DFT results

At the r2SCAN level, IrLi3H4 [No. 63] shows an E_hull of 10 meV atom⁻¹, a crystal binding energy relative to isolated atoms of 3.13 eV per atom, a theoretical density of 4.89 g/cm^3 and a formation energy with SOC of -0.473 eV per atom. At the r2SCAN level, Ir2LaSi [No. 63] shows an ε2 at 3 eV excluding the intraband (Drude) term of 17 and an ε2 at 5 eV excluding the intraband (Drude) term of 7.9. According to r2SCAN+rVV10, NbSe2Br2 [No. 2] has a hydrostatic pressure coefficient of the energy gap of -74.8 meV/GPa, a calculated slope of Eg versus the natural logarithm of volume of 1.68 eV, a calculated rate of change of the minimum vertical gap with the natural logarithm of volume of 1.40 eV and an incompressibility K of 22.4 GPa. According to r2SCAN, Chevrel-phase Mo6AgS8 has an elastic stiffness constant C15 of 3.6 GPa. At the r2SCAN level, Zr3Rb2OF12 [No. 166] (at a temperature of 300 K) shows a lattice thermal conductivity κL of 1.3 W/mK, a phonon thermal conductivity of the isotopically pure crystal of 1.3 W/mK, a lattice thermal conductivity κL for 100 nm grains of 1.2 W/mK, a lattice heat diffusivity of 0.53 mm²/s, a volumetric specific heat at constant volume of 2.43 MJ/(m³ K) and a heat-capacity-weighted mean anharmonic linewidth relative to frequency (%) of 3.3. According to r2SCAN+rVV10, orthorhombic InGaN2(010) [wurtzite (10-10)] on top of orthorhombic SrGd2O4(101) has a work of separation (WoS) of 1.42 J m⁻², a closest atomic contact across the interface of 2.14 Å and a dipole potential step across the interface of 1.39 eV. At the r2SCAN level, FeNbSi [No. 63] shows a ρλ figure of merit along the worst transport axis of 23.4 ×10⁻¹⁶ Ω m². According to r2SCAN+rVV10 with HSE06 band edges, Nb on Sn's site in SnS2 [R-3m] (site 6c at 0 0 0.44) has a 0–0 transition energy for hole capture starting from charge state 0 of 1.23 eV, a structural relaxation energy after a defect of charge 0 captures a hole of 0.31 eV, an average phonon energy ⟨ħω⟩ for hole trapping at a defect of charge 0 of 24 meV, a lower bound on the HR factor for hole capture at charge 0 of 13.2, a classical nonradiative hole-trapping barrier (defect charge 0 before capture) of 0.69 eV and a peak emission energy Eem for hole capture at charge 0 (if radiative) of 0.92 eV. At the r2SCAN+U and HSE06 level, Fe2La2SrO7 [No. 107] shows a static dielectric constant of 72.4. At the r2SCAN level, Cr2As [No. 129] shows a density of states at the Fermi level of 0.49 per eV per atom. According to r2SCAN+rVV10, fcc Rh(100) on top of cubic KZnF3(100) (remark: this method failed a lab check: work of separation) has a work of separation (WoS) of 1.05 J m⁻². At the PBEsol level, Ti2S [P-3m1] shows a formation energy of -1.04 eV per atom. According to HSE06, SrGa12O19 [P63/mmc] has a calculated VBM–CBM gap of 4.04 eV. At the r2SCAN level, NdRu2B2 [Fddd] shows an elastic stiffness constant C11 of 244 GPa, an elastic stiffness constant C12 of 150 GPa, an elastic stiffness constant C13 of 166 GPa, an elastic stiffness constant C22 of 319 GPa, an elastic stiffness constant C23 of 106 GPa and an elastic stiffness constant C33 of 260 GPa. According to r2SCAN+rVV10, MoAg2O2F4 [No. 12] has a Mo–O nearest-neighbor distance of 1.79 Å, a Mo–F nearest-neighbor distance of 1.92 Å and an Ag–O nearest-neighbor distance of 2.21 Å. At the r2SCAN+rVV10 level, a neutral Te vacancy (V_Te) in PbTe2 [No. 205] (tellurium chemical potential at its upper limit) shows a ΔEf of 0.73 eV. According to r2SCAN+DMFT at 600 K, Ru2Ba3O7 [No. 139] has a DMFT magnetic-ion character of the band-edge states (lesser of the two edge values, 0 if there is no gap or a broad band defines it) of 0.00 %. According to r2SCAN, MgCu2GeSe4 [No. 31] has a static dielectric constant of 10.7. According to r2SCAN, a-Co60Fe30Ta10 (at.%) (remark: a learned potential made the glass) has a density (d) of 9.753 g/cm^3, an average coordination number of 12.7, a mean bond length of 2.580 Å and an energy of formation ΔEf of 0.053 eV per atom. According to r2SCAN, LiSn3SbP6O24 [No. 146] has a per-atom electron population of the occupied Sn(5s) states of 0.6, a band center ε_5s − E_VBM of occupied Sn states of -8.11 eV, a per-atom electron population of the occupied Sn(5p) states of 0.9, a band center ε_5p − E_VBM of occupied Sn states of -5.49 eV, a per-atom electron population of the occupied Sb(5s) states of 0.7 and a band center ε_5s − E_VBM of occupied Sb states of -10.00 eV. According to r2SCAN+rVV10 shifted to the HSE06 gap, YRb2P2S7 [No. 5] has a refractive index n (λ → ∞) of 2.15, a high-frequency dielectric constant of 4.61, a refractive index n (λ = 589 nm) of 2.23, a Δn(λ → ∞) of 0.114, a birefringence at 589 nm of 0.135 and a reciprocal dispersive power of 19. According to r2SCAN+rVV10, RbCs2O (01-12) [No. 164] has a surface energy of 0.10 J m⁻². At the r2SCAN level, AlBa5 [No. 123] shows an elastic shear modulus of 7.4 GPa, a modulus of elasticity in tension of 18.1 GPa, a Poisson's ratio ν of 0.23, a theoretical density of 3.50 g/cm^3, an incompressibility K of 11.2 GPa and a universal anisotropy index (5G_V/GR + KV/KR − 6) of 0.07. At the PBEsol level, HgPdZr4 [No. 123] shows a formation energy of -0.37 eV per atom. According to r2SCAN, Pd5In3 on CdZnTe2(110) has an interface energy E_int of 0.63 J m⁻². According to r2SCAN+rVV10, Y4CaSrS8 [No. 160] has an energy separation between the two highest valence bands of 0.03 eV. At the r2SCAN shifted to the HSE06 gap level, W3Gd2Ba6O18 [No. 166] shows a refractive index n (λ → ∞) of 2.09, a high-frequency dielectric constant of 4.35, a refractive index n (λ = 589 nm) of 2.14, a Δn(λ → ∞) of 0.044, a birefringence at 589 nm of 0.048 and a reciprocal dispersive power of 28. At the r2SCAN level, CaCu6Si2 [P4/mmm] shows a formation energy of -0.21 eV per atom. According to HSE06, LiTa2 [No. 11] (under an applied pressure of 5 GPa) (remark: without LO-TO splitting) has a highest-frequency Γ mode without LO–TO splitting of 440 cm⁻¹. According to r2SCAN, Sr4Cu4AsPBi2 [No. 187] has a calculated VBM–CBM gap of 0.00 eV. At the r2SCAN level, GaRhTh (10-10) [No. 189] (top layer Th, then Rh) shows a Δz of surface Th (positive away from the slab center) of -0.23 Å. At the r2SCAN+rVV10 level, a HfSe2/ZrSeS van der Waals heterostructure shows an interlayer binding energy of 13.6 meV/Å², a van der Waals gap of 3.37 Å and an interlayer dipole step of -0.0246 eV.